First-principles data

RhPdZn4 [C2/m] by DFT-r2SCAN (remark: metallic, and in good metals electrons carry most of the heat) → ratio of bulk modulus to shear modulus 3.35, speed of sound (longitudinal) 4.65 km/s, shear sound velocity 2.15 km/s, average sound speed v_avg 2.42 km/s, Debye temperature 301 K, lower limit of lattice thermal conductivity 0.87 W/(m·K)
InPSe₃S [P1, no. 1] by r2SCAN+rVV10 → ratio of bulk modulus to shear modulus 1.85, speed of sound (longitudinal) 3.14 km/s, shear sound velocity 1.76 km/s, average sound speed v_avg 1.96 km/s, Debye temperature 195 K, lower limit of lattice thermal conductivity 0.41 W/(m·K)
Ge₂V₂O₇ [C2/c, no. 15] by r2SCAN+U → ratio of bulk modulus to shear modulus 2.27, speed of sound (longitudinal) 6.12 km/s, shear sound velocity 3.22 km/s, average sound speed v_avg 3.61 km/s, Debye temperature 460 K, lower limit of lattice thermal conductivity 1.3 W/(m·K)
PbB₄O₇ [Pmn2₁, no. 31] by DFT-r2SCAN → ratio of bulk modulus to shear modulus 1.24, speed of sound (longitudinal) 7.51 km/s, shear sound velocity 4.68 km/s, average sound speed v_avg 5.16 km/s, Debye temperature 750 K, lower limit of lattice thermal conductivity 2.2 W/(m·K)
ScMgAl [P6₃/mmc, no. 194] by DFT-r2SCAN (remark: metallic, and in good metals electrons carry most of the heat) → ratio of bulk modulus to shear modulus 1.28, speed of sound (longitudinal) 7.25 km/s, shear sound velocity 4.48 km/s, average sound speed v_avg 4.94 km/s, Debye temperature 538 K, lower limit of lattice thermal conductivity 1.2 W/(m·K)
La₂Ni₃RuSi₄ [P4̄m2, no. 115] by DFT-r2SCAN (remark: metallic, and in good metals electrons carry most of the heat) → ratio of bulk modulus to shear modulus 1.70, speed of sound (longitudinal) 5.94 km/s, shear sound velocity 3.41 km/s, average sound speed v_avg 3.78 km/s, Debye temperature 444 K, lower limit of lattice thermal conductivity 1.1 W/(m·K)
Sc₄Pt₃Sn [R3̄m, no. 166] by DFT-r2SCAN (remark: metallic, and in good metals electrons carry most of the heat) → ratio of bulk modulus to shear modulus 4.23, speed of sound (longitudinal) 4.13 km/s, shear sound velocity 1.75 km/s, average sound speed v_avg 1.98 km/s, Debye temperature 222 K, lower limit of lattice thermal conductivity 0.60 W/(m·K)
LaBi₂O₄I [P4/mmm, no. 123] by DFT-r2SCAN → ratio of bulk modulus to shear modulus 1.88, speed of sound (longitudinal) 3.79 km/s, shear sound velocity 2.11 km/s, average sound speed v_avg 2.35 km/s, Debye temperature 259 K, lower limit of lattice thermal conductivity 0.61 W/(m·K)